Simulation summary

[r2SCAN+U] Ni9O10 (space group P-1): net moment = 0.00 μB/formula unit